Simulation summary

At the r2SCAN+rVV10 level, Sn$_{2}$NiSr (Cmcm) shows a conventional cell volume (16 atoms) of 383.8 Å³.

According to PET-OMAD-S+D3(BJ) (machine-learned potential), ZnGeN2 (P3m1) has a conventional cell volume of 45.08 Å³, a number of formula units Z of 1 and a volume per atom of 11.27 Å³.

At the PET-MAD-S 1.6 (machine-learned potential) level, Hg4S3Se (P3m1) shows a conventional cell volume of 216.2 Å³ and a number of atoms in the cell of 8.

According to MEAM (force field), Co2Ni5 (Immm) has a conventional cell volume (14 atoms) of 153.6 Å³ and a volume per atom of 10.97 Å³.

At the r2SCAN+D3(BJ) level, rock salt calcium oxide shows a conventional cell volume (Z = 4) of 109.6 Å³.

At the DFT-r2SCAN level, WScO$_{4}$Cl (P4/nmm) shows a conventional cell volume of 251.3 Å³, a number of atoms in the cell of 14 and a volume per atom of 17.95 Å³.

According to DFT-PBEsol, CsO4I (F-43m) has a conventional cell volume of 597.8 Å³ and a number of atoms in the cell of 24.

At the DFT-r2SCAN level, LiAgSn$_{2}$F$_{10}$·2H$_{2}$O (P1) shows a conventional cell volume of 236.4 Å³ and a number of atoms in the cell of 20.

At the DFT-r2SCAN level, TiPtSi (F-43m) shows a conventional cell volume of 202.0 Å³, a number of atoms in the cell of 12 and a volume per atom of 16.84 Å³.

At the DFT-r2SCAN level, Dy$_{2}$CO (R$\bar{3}$m) shows a conventional cell volume (hexagonal axes, 12 atoms) of 182.4 Å³.

According to MACE-MPA-0 (machine-learned potential), Mn$_{5}$Te$_{4}$ (I4/m) has a conventional cell volume (18 atoms) of 362.7 Å³.

At the r2SCAN+U level, Fe15O16 (P-1) shows a conventional cell volume of 324.3 Å³, a number of atoms in the cell of 31 and a volume per atom of 10.46 Å³.

According to DFT-PBEsol, RuV$_{3}$CN$_{3}$ (P3m1) has a conventional cell volume of 70.64 Å³ and a number of formula units Z of 1.

At the revPBE+D3(BJ) level, Sn$_{3}$PbO$_{4}$ (Pmm2) shows a conventional cell volume of 146.4 Å³ and a number of formula units Z of 1.

According to r2SCAN+U, Tl3BaMn2F9 (P-3m1) has a conventional cell volume of 274.2 Å³ and a number of formula units Z of 1.

At the DFT-PBE level, Ni$_{11}$Co$_{6}$Gd$_{2}$ (R$\bar{3}$m) shows a conventional cell volume (hexagonal axes) of 725.6 Å³ and a number of atoms in the cell of 57.

At the r2SCAN+rVV10 level, Pb3CdSe4 (R-3m) shows a conventional cell volume (hexagonal axes, 24 atoms) of 653.8 Å³ and a volume per atom of 27.24 Å³.

According to DFT-r2SCAN, HfTa2Ru3 (P4/mmm) has a conventional cell volume of 96.41 Å³, a number of formula units Z of 1 and a volume per atom of 16.07 Å³.

According to vdW-DF3-opt2, rubidium metaborate (R$\bar{3}$c) has a conventional cell volume (hexagonal axes) of 1137 Å³ and a number of atoms in the cell of 72.

At the DFT-PBEsol level, ZrHf$_{2}$CN$_{2}$ (I4mm) shows a conventional cell volume (12 atoms) of 141.9 Å³.

At the DFT-PBEsol level, L12 CuAu$_{3}$ shows a conventional cell volume of 62.77 Å³ and a number of formula units Z of 1.

At the r2SCAN+D3(BJ) level, Zr2Pt2S2Te3Se3 (Cm) shows a conventional cell volume (24 atoms) of 573.4 Å³.

At the r2SCAN+D3(BJ) level, ZnHfO3 (R3c) shows a conventional cell volume (hexagonal axes, Z = 6) of 343.3 Å³.

At the DFT-PBEsol level, Ti4Al2CN (P-3m1) shows a conventional cell volume of 105.9 Å³ and a number of formula units Z of 1.

According to PET-OMAD-S (machine-learned potential), Zn$_{3}$HgSe$_{4}$ (P3m1) has a conventional cell volume of 191.0 Å³ and a number of atoms in the cell of 8.

According to DFT-r2SCAN, Al$_{2}$La$_{3}$ (Immm) has a conventional cell volume (10 atoms) of 292.6 Å³.

At the DFT-r2SCAN level, TlGdW2O8 (C2/c) shows a conventional cell volume of 651.8 Å³, a number of formula units Z of 4 and a volume per atom of 13.58 Å³.

At the DFT-r2SCAN level, Ge$_{2}$Sn$_{2}$SSe$_{3}$ (Pmm2) shows a conventional cell volume of 199.7 Å³, a number of atoms in the cell of 8 and a volume per atom of 24.97 Å³.

At the DFT-r2SCAN level, 6H-rubidium magnesium hydride shows a conventional cell volume of 428.1 Å³ and a number of atoms in the cell of 30.

According to r2SCAN+rVV10, Pb$_{4}$TeBr$_{6}$ (Imm2) has a conventional cell volume (Z = 2) of 674.7 Å³.

At the r2SCAN+rVV10 level, PtLaSb (P3m1) shows a conventional cell volume of 75.78 Å³, a number of atoms in the cell of 3 and a volume per atom of 25.26 Å³.

According to r2SCAN+U, Mn$_{2}$Sr$_{2}$O$_{5}$ (Pbam) has a conventional cell volume of 226.8 Å³ and a number of atoms in the cell of 18.